We ran PBEsol+SOC on GeCu2O4 (Fddd) and found that its magnetic moment per atom is 0.00 μ_B/atom.
When FePb₄ (No. 124) (lattice parameters set to FeSn₄ values) is calculated with PBEsol, the magnetic moment per atom is 0.26 μ_B/atom.
We ran r2SCAN on K₆Na₃Al₃H₄F₁₄ (No. 71) and found that its magnetic moment per atom is 0.00 μ_B/atom.
When Y₄IrIn₃ (No. 123) is calculated with r2SCAN, the magnetic moment per atom is 0.02 μ_B/atom.
We ran vdW-DF-cx on UAl₃ (No. 221) (remark: in its own antiferromagnetic order) and found that its magnetic moment per atom is 0.00 μ_B/atom.
When ordered Cs₀.₅Li₀.₅Sn (No. 1) is calculated with r2SCAN+rVV10, the magnetic moment per atom is 0.00 μ_B/atom.
When ZnTe (No. 216) is calculated with HSE06+D3, the magnetic moment per atom is 0.00 μ_B/atom.
We ran PBEsol+SOC on Fe7Pt (I4/mmm) and found that its magnetic moment per atom is 2.29 μ_B/atom.
When Bi₂RuO₆ (No. 12) is calculated with r2SCAN, the magnetic moment per atom is 0.00 μ_B/atom.
When TmMoO₄Cl (No. 12) is calculated with r2SCAN (remark: 4f moments left out), the magnetic moment per atom is 0.00 μ_B/atom.
We ran r2SCAN on HfNi₄Sn (No. 216) and found that its magnetic moment per atom is 0.07 μ_B/atom.
When ordered PdSe₀.₅S₀.₅ (No. 139) is calculated with r2SCAN+rVV10, the magnetic moment per atom is 0.00 μ_B/atom.
We ran r2SCAN on Ca₂SiN₂ (No. 135) and found that its magnetic moment per atom is 0.00 μ_B/atom.
When Ag2Ga2Se3S (C2) is calculated with r2SCANh, the magnetic moment per atom is 0.00 μ_B/atom.
We ran r2SCAN on YNiSi₂ (No. 63) and found that its magnetic moment per atom is 0.00 μ_B/atom.
We ran r2SCAN on V₄Fe₂Si₅ (No. 72) and found that its magnetic moment per atom is 0.46 μ_B/atom.
We ran vdW-DF-C09 on BaRhSbO₆ (No. 163) and found that its magnetic moment per atom is 0.22 μ_B/atom.
We ran r2SCAN+rVV10 on CdPaCl₆ (No. 148) and found that its magnetic moment per atom is 0.12 μ_B/atom.
When Co₂Ag₂Ir₃ (No. 8) ((001)-plane biaxial strain: +1.6%, cell clamped out of plane) is calculated with r2SCAN, the magnetic moment per atom is 0.83 μ_B/atom.
We ran r2SCAN on SrCoRhO₄ (No. 62) and found that its magnetic moment per atom is 0.00 μ_B/atom.
We ran r2SCAN on VWNi₆ (No. 25) (remark: the magnetic order is undecided) and found that its magnetic moment per atom is 0.00 μ_B/atom.
When CeCrPO (No. 129) is calculated with r2SCAN, the magnetic moment per atom is 0.00 μ_B/atom.
We ran r2SCAN on ScTi2Sn (Cmcm) and found that its magnetic moment per atom is 0.00 μ_B/atom.
We ran r2SCAN+U+rVV10 on C12H22Cl2CoN2O12 (P-1) and found that its magnetic moment per atom is 0.06 μ_B/atom.